According to r2SCAN, Cu2Al2SeSTe2 [C2, monoclinic] has a S–neighbour distance averaged over the 4 closest atoms of 2.313 Å and a Se–neighbour distance averaged over the 4 closest atoms of 2.471 Å.